Simulation summary

MACE-MPA-0 (machine-learned potential) gives Zr₂TiN [Immm, no. 71] a unit cell volume (8 atoms) of 137.3 Å³. r2SCAN meta-GGA gives SrTa₂Sb₂O₉ [Fmm2, no. 42] a unit cell volume of 780.6 Å³ and a number of atoms in the cell of 56. HSE06 hybrid DFT predicts that Hf₂Ni₄ZnAl [P3̄m1, no. 164] has a unit cell volume of 113.8 Å³ and a number of atoms in the cell of 8. r2SCAN+rVV10 gives Zn₄TeS₃ [I4̄2m, no. 121] a unit-cell volume (16 atoms) of 341.0 Å³. r2SCAN+rVV10 predicts that Ca2Mg2RuO2 [I4/mmm] has a volume of the unit cell (14 atoms) of 209.2 Å³. PET-OMAD-S (machine-learned potential) gives In2BAlN4 [Pm] a volume of the conventional unit cell of 93.80 Å³, a number of atoms in the cell of 8 and a volume per atom of 11.73 Å³. GFN1-xTB (tight binding) gives Bi2Se2Te [Immm] a cell volume (Z = 2) of 297.8 Å³. HSE06 hybrid DFT predicts that In₃CdBi [P2₁/m, no. 11] has a cell volume V of 272.2 Å³ and a number of atoms in the cell of 10. HSE06 hybrid DFT gives SrNiAgZn [R3m, no. 160] a cell volume (hexagonal axes) of 265.8 Å³ and a number of formula units Z of 3. DFT (PBEsol) gives CaCuF₄ [I4/mcm, no. 140] a unit cell volume of 297.0 Å³ and a number of formula units Z of 4. PBE+D3(BJ) gives WMoSe2Te2 [Pmn21] a unit-cell volume of 268.2 Å³ and a number of formula units Z of 2. r2SCAN meta-GGA gives BaSrLuTaO₆ [I4̄, no. 82] a cell volume V of 285.2 Å³ and a number of formula units Z of 2. optB88-vdW+U gives MgHg2Se2Te [Imm2] a unit cell volume of 376.0 Å³ and a number of formula units Z of 2. r2SCAN meta-GGA gives VN [P6₃mc, no. 186] a cell volume (Z = 2) of 42.20 Å³. DFT (PBE) gives CaYTl₂ [Fm3̄m, no. 225] a cell volume of 455.2 Å³ and a number of atoms in the cell of 16. r2SCAN meta-GGA gives KZnScS₃ [Cmcm, no. 63] a unit cell volume (Z = 4) of 543.4 Å³. r2SCAN+U gives UNb₂O₇ [Cmcm, no. 63] a volume of the unit cell of 522.0 Å³ and a number of formula units Z of 4. HSE06+D3 gives BiAs₃Te₆ [R3m, no. 160] a unit-cell volume (hexagonal axes) of 823.8 Å³ and a number of formula units Z of 3. PET-MAD-S 1.6 (machine-learned potential) predicts that Ga₂ScIn₃N₆ [C2, no. 5] has a unit cell volume (Z = 2) of 271.7 Å³. r2SCAN+rVV10 gives NaHfVSe₄ [Cm, no. 8] a unit cell volume (14 atoms) of 341.5 Å³ and a volume per atom of 24.39 Å³. DFT-LDA predicts that MnAu [Pm3̄m, no. 221] has a volume of the unit cell (Z = 1) of 29.53 Å³. DFT (PBE) gives Na₂CdSnO₄ [P6̄m2, no. 187] a cell volume V (Z = 1) of 120.2 Å³. r2SCAN meta-GGA predicts that GeSi₂C₃ [Cmc2₁, no. 36] has a cell volume (Z = 4) of 260.2 Å³ and a volume per atom of 10.84 Å³. r2SCAN meta-GGA predicts that ZnNi₂O₃(O₂) [C2/m, no. 12] has a cell volume V (32 atoms) of 339.5 Å³ and a volume per atom of 10.61 Å³. DFT (PBE) predicts that tetragonal PdS has a volume of the unit cell of 282.4 Å³, a number of formula units Z of 8 and a volume per atom of 17.65 Å³. MACE-MPA-0 (machine-learned potential) predicts that ZnCoTe₂O₆ [P2₁/c, no. 14] has a unit-cell volume of 253.1 Å³ and a number of formula units Z of 2. RPBE gives SrPbTi₂O₆ [Fm3̄m, no. 225] a unit-cell volume of 507.0 Å³, a number of formula units Z of 4 and a volume per atom of 12.67 Å³. r2SCAN meta-GGA gives Cd3Mg2Se5 [R3m] a unit cell volume (hexagonal axes) of 834.8 Å³ and a number of formula units Z of 3. r2SCAN meta-GGA predicts that LiFeHf₂O₆ [R3, no. 146] has a unit cell volume (hexagonal axes, 30 atoms) of 340.7 Å³ and a volume per atom of 11.36 Å³. r2SCAN+rVV10 gives CaSn(OH)₆ [R3, no. 146] a unit-cell volume (hexagonal axes, 42 atoms) of 398.2 Å³. MACE-MPA-0+D3(BJ) (machine-learned potential) predicts that BaZrN₂ [I4̄2d, no. 122] has a unit cell volume (Z = 4) of 304.4 Å³. r2SCAN+U predicts that CoPt₂ScO₆ [Imma, no. 74] has a unit cell volume (40 atoms) of 429.2 Å³.